Calculated properties

[r2SCAN+rVV10] rhombohedral Cs₃Y₃HfS₈ in #166: energy of formation = -2.12 eV/atom
[r2SCAN+rVV10] cubic GaAl₃Sb₄ in #215: shear modulus = 33 GPa, Young's modulus = 82 GPa
[HSE06] orthorhombic Ca₃Si₂C₂ in #65: volume = 20.6 Å³/atom
[r2SCAN] Ba3Nb2S7 in I4/mmm: resistivity at 300 K of a square wire 8 nm wide in r2SCAN, with any correction for spin-orbit coupling = 45.1 μΩ cm, Drude lifetime of the electrons at 300 K = 9.8 fs, phonon-limited resistivity at 77 K by Ziman's formula in r2SCAN, with any correction for spin-orbit coupling = 8.32 μΩ cm, plasma energy in r2SCAN = 2.97 eV, rise of the phonon-limited resistivity with temperature at 300 K in r2SCAN, with any correction for spin-orbit coupling = 0.371 % per K, ratio of the highest to the lowest resistivity by direction in r2SCAN, with any correction for spin-orbit coupling = 78.64
[r2SCAN] Rh7Ga in Fm-3m: nearest neighbours (Rh–Ga) = 2.69 Å, nearest neighbours (Rh–Rh) = 2.69 Å
[r2SCAN] cubic Ta₂WTc in #225: calculated band gap = 0.00 eV
[HSE06] Rb2MnF5 in P4/mmm: calculated band gap = 4.10 eV
[r2SCAN] hexagonal LiTa₃B₈ in #191: unscreened plasma energy of free electrons = 5.72 eV, least unscreened plasma energy over polarisations = 2.39 eV, lowest plasmon = 23.33 eV, plasmonic quality −ε1/ε2 at 633 nm = 0.12, sunlight absorbed by an opaque piece = 37 %, daylight through a 10 nm film = 26 %
[HSEsol] cubic Tl₂SeCl₆ in #225: calculated band gap = 3.17 eV
[r2SCAN with HSE06 band edges] Sr6ZrO8 in Fm-3m, Al on Zr's site (remark: further charges may be stable): zero phonon line (electron capture at charge 0) = 3.65 eV, relaxation energy (electron capture at charge 0) = 1.27 eV, mean phonon energy (electron capture at charge 0) = 50 meV, lower bound on the Huang Rhys factor (electron capture at charge 0) = 25.2, classical barrier to nonradiative capture (electron capture at charge 0) = 1.13 eV, emission peak if radiative (electron capture at charge 0) = 2.39 eV
[r2SCAN] cubic TiNbCo₄ in #216: volume = 12.7 Å³/atom
[r2SCAN+rVV10 shifted to the HSE06 gap] monoclinic CsAcMnTe₃ in #11: refractive index at long wavelengths = 2.33, electronic permittivity = 5.41, refractive index at 589 nm = 2.55, birefringence at long wavelengths = 0.143, birefringence at 589 nm = 0.233, onset of direct absorption at 1 per μm = 2.73 eV